DFT results

tetragonal ZrHfSi2Bi2 (space group P4mm) | PET-OMAD-S (machine-learned potential) | unit cell volume 125.0 Å³ | number of atoms in the cell 6 | volume per atom 20.83 Å³
tetragonal Ir2ZnAl (space group P4/mmm) | SevenNet-0 (machine-learned potential) | cell volume (4 atoms) 56.56 Å³ | volume per atom 14.14 Å³
LaIrTe (space group Pnma) | r²SCAN | unit cell volume 297.2 Å³ | number of formula units Z 4 | volume per atom 24.77 Å³
monoclinic Ga5N3As2 (space group C2) | HSE | unit-cell volume (20 atoms) 302.4 Å³
tetragonal MnFeGa2 (space group P4/mmm) | HSE (remark: doubtful) | unit cell volume 57.91 Å³ | number of atoms in the cell 4 | volume per atom 14.48 Å³
tetragonal Hf2SbAsBi2 (space group P4mm) | r²SCAN | volume of the unit cell 150.2 Å³ | number of formula units Z 1
YAlP2 (space group P3m1) | GGA-PBE | volume of the unit cell 103.4 Å³ | number of atoms in the cell 4
tetragonal Ga4NAs2Sb (space group I-42m) | r2SCAN+D3(BJ)-ATM | conventional cell volume (16 atoms) 323.1 Å³
monoclinic Zn2GaAlIn2O8 (space group C2/m) | GGA-PBE | cell volume V (28 atoms) 329.7 Å³
Ta6Mo (space group I4/mmm) | GGA-PBEsol | unit cell volume 241.9 Å³ | number of atoms in the cell 14
trigonal BaIrRhO6 (space group P312) | GGA-PBEsol | unit cell volume 132.0 Å³ | number of formula units Z 1 | volume per atom 14.66 Å³
cubic TiIr (space group Pm-3m) | r²SCAN | volume of the conventional unit cell (2 atoms) 30.01 Å³
MnPd15Sn4 (space group P4/mmm) | r²SCAN | unit cell volume (20 atoms) 316.0 Å³
trigonal Ti6Ga2O (space group P-3m1) | r²SCAN | cell volume 131.9 Å³ | number of formula units Z 1 | volume per atom 14.66 Å³
hexagonal Re3FeRu2B6 (space group P-6m2) | r²SCAN | unit cell volume 123.0 Å³ | number of formula units Z 1
tetragonal V3CrC4 (space group P4/mmm) | GFN1-xTB (tight binding) | conventional cell volume (8 atoms) 66.06 Å³ | volume per atom 8.258 Å³